Simulation summary

Q: What does r2SCAN give for tetragonal Sr2Pt3Ga4Al (space group P-4m2, no. 115)?
A: The permittivity at 633 nm (ε1) is -10 and the permittivity at 633 nm (ε2) is 15.

Task: estimate the r2SCAN+rVV10 result for Sr2Pt4SnBi3 (space group P-4m2).
Answer: permittivity at 633 nm (ε1) -4.4 and permittivity at 633 nm (ε2) 17

Q: What does r2SCAN+rVV10 give for tetragonal Ga2GePo (space group I-42d, no. 122)?
A: The permittivity at 633 nm (ε1) is 11 and the permittivity at 633 nm (ε2) is 16.

Q: What does r2SCAN+rVV10 give for rhombohedral La2GeS (space group R-3m, no. 166)?
A: The permittivity at 633 nm (ε1) is 3.8 and the permittivity at 633 nm (ε2) is 8.1.

Task: estimate the r2SCAN+rVV10 result for monoclinic Y6Te5S (space group C2/m, no. 12).
Answer: permittivity at 633 nm (ε1) -1.7 and permittivity at 633 nm (ε2) 7.3

Task: estimate the r2SCAN result for tetragonal Zr2Pt9Ga (space group P4/mmm, no. 123).
Answer: permittivity at 633 nm (ε1) 11 and permittivity at 633 nm (ε2) 36

Q: What does r2SCAN give for orthorhombic CaMg2Ga (space group Cmcm, no. 63)?
A: The permittivity at 633 nm (ε1) is -13 and the permittivity at 633 nm (ε2) is 28.

Task: estimate the r2SCAN result for tetragonal Pd4PtCu5 (space group P4/mmm, no. 123).
Answer: permittivity at 633 nm (ε1) -8.3 and permittivity at 633 nm (ε2) 21

Task: estimate the r2SCAN+U result for trigonal Sr3CuFe2O9 (space group P-3m1, no. 164).
Answer: permittivity at 633 nm (ε1) 1.2 and permittivity at 633 nm (ε2) 4.0

Q: What does r2SCAN give for orthorhombic Pd2SnSb (space group Pbcm, no. 57)?
A: The permittivity at 633 nm (ε1) is -12 and the permittivity at 633 nm (ε2) is 15.

Q: What does r2SCAN give for LaTaIr2Al (space group I-4m2)?
A: The permittivity at 633 nm (ε1) is 0.32 and the permittivity at 633 nm (ε2) is 16.

Task: estimate the r2SCAN result for BaIr2Zn2B (space group P4/mmm).
Answer: permittivity at 633 nm (ε1) 6.8 and permittivity at 633 nm (ε2) 13